DFT results

Formula & Space group & Case & Theory & Remark & Result & experimental value \\
\hline
orthorhombic SrBi$_{2}$Ta$_{2}$O$_{9}$(100)/cubic GaP(100) interface & - & - & r2SCAN+rVV10 & - & closest atomic contact across the interface 1.95 Å; interface dipole (ID) -0.52 eV & - \\
Zn$_{4}$RhY$_{5}$ & P4/mmm & - & r²SCAN & - & ε$_{2}$ at 3 eV excluding the intraband (Drude) term 12; ε$_{2}$ at 5 eV excluding the intraband (Drude) term 6.9 & - \\
PtMg$_{11}$Sr & P-1 & neutral point defect Pt$_{Mg}$ (next to 8 Mg and 2 Pt), 26-site supercell & HSE06 & - & DOS near E$_{F}$ (about ±0.4 eV) 0.423 states/eV per atom & - \\
NbRbB$_{2}$O$_{6}$ & Pmn2$_{1}$ & hole transport & r2SCAN with spin–orbit coupling & - & Seebeck coefficient (1e+18 cm⁻³ doping, 300 K) 714 μV/K; Seebeck coefficient (1e+19 cm⁻³ doping, 300 K) 515 μV/K; Seebeck coefficient (1e+20 cm⁻³ doping, 300 K) 318 μV/K; Seebeck coefficient (1e+21 cm⁻³ doping, 300 K) 125 μV/K & - \\
RbSb & P212121 & (001) surface, 12.7 Å film & HISS & - & calculated band gap E$_{g}$ 1.45 eV & bulk RbSb (P212121): band gap = 0.88 eV \\
InScCa$_{2}$O$_{5}$ & Cmc2$_{1}$ & - & r²SCAN & - & elastic tensor component C$_{44}$ 35.9 GPa; elastic tensor component C$_{55}$ 18.6 GPa; elastic tensor component C$_{66}$ 56.3 GPa & - \\
RuMoTaHf & P4mm & - & PBEsol & without LO-TO splitting & highest phonon wavenumber at q = 0 (without LO–TO splitting) 232 cm⁻¹ & - \\
Pd2GeSi & P21/m & - & r²SCAN & - & average atomic basin volume of palladium from Bader analysis 17.0 Å3; average atomic basin volume of germanium from Bader analysis 15.2 Å3; average atomic basin volume of silicon from Bader analysis 12.7 Å3 & - \\
pyrochlore scandium disilicate & Fd-3m & point defect H$_{i}$, at the chemical potential limit most favorable to the defect & r2SCAN with HSE06 band edges & - & E$_{form}$ at the VBM (q = +1) -1.10 eV; E$_{form}$ at the VBM (q = -1) 6.59 eV & - \\
Cu$_{2}$PtSc$_{2}$ & Immm & - & r²SCAN & - & elastic tensor component C$_{11}$ 176 GPa; elastic tensor component C$_{12}$ 137 GPa; elastic tensor component C$_{13}$ 105 GPa; elastic tensor component C$_{22}$ 156 GPa; elastic tensor component C$_{23}$ 81.3 GPa; elastic tensor component C$_{33}$ 152 GPa & - \\
KNa2FeO3 & Pnma & - & HSE06 & - & calculated minimum direct energy gap 4.19 eV & - \\
strontium carbonate & R3m & -2.25% equibiaxial strain in (11-20), other strain components zero & HSE06+BSE & - & E$_{b}$^exc of the direct-exciton ground state 2.146 eV; index of refraction n at a wavelength of 589 nm accounting for electron-hole attraction 1.777 & unstrained SrCO3 (Pnma): refractive index = 1.61 (at 589 nm) \\
Ir$_{2}$Te & P6$_{3}$/mmc & - & HISS & - & average volume per atom 18.2 Å³ per atom & - \\
Ga$_{2}$InBP$_{4}$ & R3m & - & r²SCAN & - & a 3.780 Å; c-axis lattice parameter 37.58 Å & - \\
CuScHfSe4 & Imma & Nb on Hf's site, in the growth that favours it most & r2SCAN with HSE06 band edges & - & E$_{form}$ at the VBM (q = +1) 0.89 eV; E$_{form}$ at the VBM (q = 0) 1.14 eV; E$_{form}$ at the VBM (q = -1) 1.78 eV & - \\
Ta(100)–ML ZrS$_{2}$ interface & - & - & r2SCAN+rVV10 with HSE06 band edges & the sheet didn't stay whole; this method failed a lab check: a barrier's change between two contacts, against spectra & Schottky barrier height for electrons 0.643 eV; Schottky barrier height for holes 1.343 eV & - \\
SnGa$_{6}$Ag$_{12}$ & R-3 & - & r²SCAN & - & electronic density of states N(E$_{F}$) with SO coupling 0.28 per eV per atom & - \\
AlTi$_{4}$Hf & Cmmm & - & r²SCAN & - & enthalpy of formation -0.13 eV per atom & - \\
Nd2NCl3 & Pbcn & (100) surface, ending in Cl over Nd, from the bulk band edges & HSE06 & 4f levels left out & surface ionization potential (IP) 7.35 eV & - \\
Sr$_{3}$BaSb$_{2}$O & I4mm & - & HSE06 with spin–orbit coupling & - & S$_{a}$ (undoped, 600 K) -120 μV/K; S$_{a}$ (undoped, 900 K) -127 μV/K; intrinsic Seebeck coefficient along the c axis at 600 K -936 μV/K; intrinsic Seebeck coefficient along the c axis at 900 K -600 μV/K & - \\
Be$_{2}$Mn & P6$_{3}$/mmc & - & r²SCAN & - & density ρ 4.32 g/cm3; signed distance to the hull of all other phases (positive above) -116 meV per atom; atomization energy per atom 3.85 eV per atom; DOS at the Fermi level 0.19 per eV per atom & density = 4.494 g/cm³ (X-ray density) \\
ordered Mg$_{0.25}$Hg$_{0.5}$Zn$_{0.25}$Se & I-42m & - & r²SCAN & - & average volume per atom 26.9 Å³ per atom & - \\
MgZn$_{2}$O$_{3}$ & P-3m1 & - & MACE-MPA-0 (machine-learned potential) & - & enthalpy of formation -1.90 eV per atom & - \\
zinc dichromate & P2$_{1}$ & - & r²SCAN & - & density of states effective mass for electrons 7.4 mₑ; N$_{C}$ (300 K) 5e+20 cm⁻³; energy distance from the lowest conduction band to the next 0.00 eV; hole mass 5.0 mₑ; effective hole mass for density of states calculations 8.1 mₑ; valence-band effective DOS at room temperature 5.8e+20 cm⁻³ & - \\
PdY$_{2}$Te & Cmcm & - & r2SCAN+rVV10 & - & ε$_{2}$ at 3 eV excluding the intraband (Drude) term 7.1; ε$_{2}$ at 5 eV excluding the intraband (Drude) term 8.5 & - \\
Ti7Te & Fm-3m & at 12 GPa & r²SCAN & - & DOS near E$_{F}$ (about ±0.2 eV) 1.155 states/eV per atom & - \\
Cu$_{2}$AgLa$_{8}$ & C2/m & - & PET-OMAD-S (machine-learned potential) & - & enthalpy of formation -0.21 eV per atom & - \\
glassy 36.1Al$_{2}$O$_{3}$-49HfO$_{2}$-15SiO$_{2}$ (mol%) & - & - & r2SCAN+rVV10 & a learned potential made the glass & constant-volume specific heat (harmonic approximation, 500 K) 0.529 J/g·K; constant-volume specific heat (harmonic approximation, 600 K) 0.554 J/g·K & - \\
BaY2PtO5 & P4/mbm & (101) surface, ending in Y over O & r²SCAN & - & shift of the outer Y atoms toward the vacuum, relative to the slab midplane -0.32 Å & - \\
Ga$_{2}$FeSe$_{4}$ & I-4 & - & r²SCAN & - & G-modulus 17.4 GPa; elastic modulus 45.8 GPa; Poisson's ratio ν 0.32; density ρ 4.96 g/cm3; bulk modulus (K) 41.3 GPa; A^U 4.6 & - \\
Sn$_{3}$Te$_{2}$Se(10-12) surface & P-3m1 & terminated by Sn$_{3}$Te$_{2}$Se over Sn$_{3}$Te$_{2}$Se & r2SCAN+rVV10 & - & E$_{surf}$ 0.33 J/m2 & - \\
Nb$_{4}$Sc$_{2}$C$_{3}$N$_{3}$ & P-3m1 & - & r²SCAN & - & enthalpy of formation -1.27 eV per atom & - \\